DFT results

formula & symmetry & case & theory & remark & result & measured \\
\hline
Ge3O4 & P4_2/mbc, #135 & S_O defect, 8g site at (0.33, 0.83, 0.25) & r2SCAN with HSE06 band edges & further charges may be stable & (+1/0) donor level above the valence band 0.46 eV; (+1/0) donor level below the conduction band 2.72 eV & - \\
CaGe(BO3)2 & R-3, #148 & V_O defect & DD-RSH-CAM & further charges may be stable & (+2/0) transition level above the valence band 5.44 eV; (+2/0) transition level below the conduction band 3.53 eV; (0/-2) transition level above the valence band 7.46 eV; (0/-2) transition level below the conduction band 1.51 eV & - \\
Al11O15N & P1, #1 & V_O defect, at (0.5, 1.0, 0.25), Wyckoff 1a & DD-RSH-CAM & further charges may be stable & (+2/+1) double donor level above the valence band 3.77 eV; (+2/+1) double donor level below the conduction band 3.98 eV; (+1/0) donor level above the valence band 4.21 eV; (+1/0) donor level below the conduction band 3.54 eV & - \\
scheelite-type yttrium tantalate & - & Zr_Y defect & HSE06 & - & (+1/0) donor level above the valence band 5.21 eV; (+1/0) donor level below the conduction band 0.85 eV & - \\
barium disilicate & Pnma, #62 & Cl_O defect, 8d site (0.09, 0.04, 0.76) & DD-RSH-CAM & - & (+1/-1) transition level above the valence band 6.62 eV; (+1/-1) transition level below the conduction band 2.52 eV & - \\
24R-silicon carbide & - & B_C defect, at (0, 0, 0.24), Wyckoff 3a & HSE06 & - & (+1/0) donor level above the valence band 0.00 eV; (+1/0) donor level below the conduction band 2.60 eV; (0/-1) acceptor level above the valence band 0.83 eV; (0/-1) acceptor level below the conduction band 1.78 eV & SiC (6H, P63mc): defect level above the valence band = 700 meV (for B, acceptor); SiC (phase not stated): defect level above the valence band = 0.39 eV (for B, acceptor, thermal activation energy, Hall measurement) \\
Ge2SiO6 & C2/c, #15 & H_i defect & HSE06 & - & (+1/-1) transition level above the valence band 4.52 eV; (+1/-1) transition level below the conduction band 1.38 eV & - \\
monoclinic HfO2 & P21/c & Al on Hf's site next to interstitial Cu & HSE06 & - & (+3/+2) triple donor level above the valence band 0.20 eV; (+3/+2) triple donor level below the conduction band 5.48 eV; (+2/+1) double donor level above the valence band 0.91 eV; (+2/+1) double donor level below the conduction band 4.78 eV; (+1/0) donor level above the valence band 2.82 eV; (+1/0) donor level below the conduction band 2.87 eV & - \\
B-Ta2O5 & C2/c & S on O's site, site 8f at 0.11 0.45 0.97 & r2SCAN with HSE06 band edges & further charges may be stable & (+4/0) transition level above the valence band 2.44 eV; (+4/0) transition level below the conduction band 2.26 eV & - \\
cotunnite-type calcium hydride & Pnma, #62 & Na_Ca defect & DD-RSH-CAM & - & (+1/-1) transition level above the valence band 1.98 eV; (+1/-1) transition level below the conduction band 3.05 eV & - \\
β-calcium nitride & - & O_N defect & DD-RSH-CAM & further charges may be stable & (+1/0) donor level above the valence band 2.00 eV; (+1/0) donor level below the conduction band 0.02 eV & - \\
SrZn2Sb2 & P-3m1 & Zn vacancy & r2SCAN+rVV10 with HSE06 band edges & - & (0/-1) acceptor level above the valence band 0.01 eV; (0/-1) acceptor level below the conduction band 0.36 eV; (-1/-2) double acceptor level above the valence band 0.05 eV; (-1/-2) double acceptor level below the conduction band 0.33 eV & - \\
cubic sodium sulphide & - & V_S defect & DD-RSH-CAM & further charges may be stable & (+2/+1) double donor level above the valence band 2.41 eV; (+2/+1) double donor level below the conduction band 2.53 eV; (+1/0) donor level above the valence band 3.44 eV; (+1/0) donor level below the conduction band 1.51 eV & - \\
clinobarylite (BaBe2Si2O7) & - & Ni_Be defect & HSE06 & - & (+1/0) donor level above the valence band 1.67 eV; (+1/0) donor level below the conduction band 5.97 eV; (0/-1) acceptor level above the valence band 5.14 eV; (0/-1) acceptor level below the conduction band 2.50 eV; (-1/-2) double acceptor level above the valence band 6.34 eV; (-1/-2) double acceptor level below the conduction band 1.30 eV & - \\
Sr3(BO3)P & P63/mmc & O on P's site & DD-RSH-CAM & - & (+1/0) donor level above the valence band 2.06 eV; (+1/0) donor level below the conduction band 1.50 eV; (0/-1) acceptor level above the valence band 2.88 eV; (0/-1) acceptor level below the conduction band 0.68 eV & - \\
Zn3Se2S & Cc, #9 & F_Se defect, at (0.38, 0.25, 0.63), Wyckoff 4a & r2SCAN with HSE06 band edges & - & (+1/-1) transition level above the valence band 2.09 eV; (+1/-1) transition level below the conduction band 0.58 eV & - \\
V2O3(SeO4)2 & C2/c, #15 & Vac_O defect, 8f lattice site located at 0.15, 0.12, 0.91 & HSE06 & - & (+2/0) transition level above the valence band 1.97 eV; (+2/0) transition level below the conduction band 1.76 eV & - \\
SrLuCuS3 & Cmcm & La on Sr's site & r2SCAN with HSE06 band edges & - & (+1/0) donor level above the valence band 2.23 eV; (+1/0) donor level below the conduction band 0.04 eV & - \\
MgCd4Te5 & R3m, #160 & V_Te defect, at (0, 0, 0.55), Wyckoff 3a & r2SCAN+rVV10 with HSE06 band edges & further charges may be stable & (+2/0) transition level above the valence band 0.76 eV; (+2/0) transition level below the conduction band 1.02 eV; (0/-2) transition level above the valence band 1.57 eV; (0/-2) transition level below the conduction band 0.21 eV & - \\
Ba2VN3 & Cmce, #64 & H_i defect & DD-RSH-CAM & - & (+1/0) donor level above the valence band 1.91 eV & - \\
Aurivillius-phase calcium bismuth tantalate & Cmc2_1, #36 & V_Ca defect & r2SCAN with HSE06 band edges & - & (-1/-2) double acceptor level above the valence band 0.86 eV; (-1/-2) double acceptor level below the conduction band 3.39 eV & - \\
Mg2OSe & Pmmn, #59 & Se_i defect & DD-RSH-CAM & further charges may be stable & (+2/0) transition level above the valence band 0.57 eV; (+2/0) transition level below the conduction band 3.71 eV; (0/-2) transition level above the valence band 3.05 eV; (0/-2) transition level below the conduction band 1.22 eV & - \\
CsCdP3O9 & Pnma, #62 & H_i defect & HSE06 & - & (+1/-1) transition level above the valence band 3.98 eV; (+1/-1) transition level below the conduction band 2.44 eV & - \\
ZnIn2Se2S2 & P1, #1 & V_S defect, at (0.62, 0.09, 0.75), Wyckoff 1a & HSE06 & - & (+2/0) transition level above the valence band 0.71 eV; (+2/0) transition level below the conduction band 1.48 eV & - \\